GGA-PBEsol gives TaNb₂Os₃Rh₆ in C2/m, no. 12 a longitudinal speed of sound in a polycrystal of 6.009 km/s, a transverse speed of sound in a polycrystal of 3.403 km/s and an elastic Debye temperature of 463.4 K. HSE06 hybrid DFT predicts that Ti₃NiPd₂Ge₃ in Amm2, no. 38 has a longitudinal speed of sound in a polycrystal of 5.852 km/s, a transverse speed of sound in a polycrystal of 3.095 km/s and an elastic Debye temperature of 419.4 K. GGA-PBEsol gives Ga₆N₂Sb₃As in P1, no. 1 a longitudinal speed of sound in a polycrystal of 4.567 km/s, a transverse speed of sound in a polycrystal of 2.553 km/s and an elastic Debye temperature of 308.4 K. MACE-MPA-0 (machine-learned potential) predicts that SrLaAgGe in F-43m, no. 216 has a longitudinal speed of sound in a polycrystal of 3.484 km/s, a transverse speed of sound in a polycrystal of 1.934 km/s and an elastic Debye temperature of 212.4 K. GGA-PBEsol predicts that Ga2Al4P5As in P3m1 has a longitudinal speed of sound in a polycrystal of 6.770 km/s, a transverse speed of sound in a polycrystal of 3.833 km/s and an elastic Debye temperature of 461.8 K. HSE06 hybrid DFT gives Rh₂CdIn₃ in Fmmm, no. 69 a longitudinal speed of sound in a polycrystal of 4.436 km/s, a transverse speed of sound in a polycrystal of 2.381 km/s and an elastic Debye temperature of 286.9 K. HSE06 hybrid DFT gives BaSr₂Zn₃O₆ in C2, no. 5 a longitudinal speed of sound in a polycrystal of 5.197 km/s, a transverse speed of sound in a polycrystal of 2.585 km/s and an elastic Debye temperature of 344.4 K. PET-OMat-S+D3(BJ) (machine-learned potential) gives half-Heusler TiCoAs in F-43m, no. 216 a longitudinal speed of sound in a polycrystal of 6.449 km/s, a transverse speed of sound in a polycrystal of 3.577 km/s and an elastic Debye temperature of 490.2 K. PET-OMAD-S (machine-learned potential) predicts that L12 ZrRh₃ has a longitudinal speed of sound in a polycrystal of 5.600 km/s, a transverse speed of sound in a polycrystal of 3.047 km/s and an elastic Debye temperature of 411.9 K. Experimentally, it has a Debye temperature of 436 K (calorimetric). PET-OMAD-S (machine-learned potential) gives Cu₇Ag in Fm-3m, no. 225 a longitudinal speed of sound in a polycrystal of 4.738 km/s, a transverse speed of sound in a polycrystal of 2.276 km/s and an elastic Debye temperature of 332.2 K. HSE06 hybrid DFT gives Ti₄RuIrSi₄ in C2/m, no. 12 a longitudinal speed of sound in a polycrystal of 6.967 km/s, a transverse speed of sound in a polycrystal of 3.859 km/s and an elastic Debye temperature of 524.4 K. PET-OMat-S (machine-learned potential) predicts that Cr₃Au in Pm-3n, no. 223 (at the lattice parameters of V₃Au) has a longitudinal speed of sound in a polycrystal of 4.778 km/s, a transverse speed of sound in a polycrystal of 2.048 km/s and an elastic Debye temperature of 282.8 K.